First-principles data

LDA run on Mn8CN (#225) finished: near-Fermi-level density of states (DOS, window half-width ≈ 0.2 eV) = 1.370 states/eV per atom, spin polarization near the Fermi level = 12.28 %, largest atomic spin magnetic moment = 3.186 μ_B
r²SCAN run on La2Rh3GaSi4 (#115), neutral point defect V(Si) (site 3 of 3), supercell size: 30 atoms, reference: pure elements finished: energy of formation = 2.18 eV
r2SCAN+rVV10 run on Ti2PTe2 (R-3m) finished: E_exfol = 23.0 meV/Å², exfoliation energy per atom = 53 meV atom⁻¹, monolayer density of states at the Fermi level = 0.39 per eV per atom, monolayer WF = 5.07 eV, layer thickness between outermost atomic planes = 6.27 Å
r²SCAN run on sternbergite (AgFe2S3) (#64) finished: B0 = 39 GPa
r²SCAN run on EuNiGe (#14) finished: shear modulus of elasticity = 28.1 GPa, Young's modulus = 73.3 GPa, Poisson's ratio ν = 0.30, density = 7.74 g/cm³, bulk modulus = 60.8 GPa, universal anisotropic index = 0.62
r²SCAN run on LaScPt2Ga2 (P-3m1) finished: main component Vzz of the EFG tensor at La = -8.58 ×10²¹ V/m², asymmetry parameter of the electric field gradient at La = 0.00, modulus of the lanthanum nuclear quadrupole coupling e²Qq/h = 42.7 MHz, highest NQR transition frequency for La = 9.15 MHz, main component Vzz of the EFG tensor at Sc = 1.17 ×10²¹ V/m², asymmetry parameter of the electric field gradient at Sc = 0.00
r2SCAN+rVV10 run on InSbSe (#8) finished: hole DOS mass mdh = 1.4 m_0, Nv at room temperature = 4.1e+19 per cm³, splitting of the top two valence bands = 0.48 eV
PBEsol + SOC run on SrPd2SnSi (#129) finished: SC transition temperature (mu star = 0.10) = 2.2 K, SC transition temperature (mu star = 0.16) = 0.92 K
r2SCAN+rVV10 with HSE06 band edges run on Pm-3m YZn(100)/I-42d CaGeN2(001) (remark: this method failed a lab check: a barrier's change between two metals on one substrate) finished: Schottky barrier height for electrons = 1.43 eV, Schottky barrier height for holes = 2.58 eV
r²SCAN run on La3NPSb (P21/m), (001) surface, 9.2 Å film finished: surface energy γ = 0.65 J/m²
LDA run on MgZr2N (R3m), (11-20) surface, 9.8 Å film finished: near-Fermi-level density of states (DOS, window half-width ≈ 0.2 eV) = 0.823 states/eV per atom
HSE06 on a learned potential's paths run on 1T-hafnium(IV) sulfide, S vacancy diffusion, ion charge: -2, path: the easiest finished: migration energy = 1.70 eV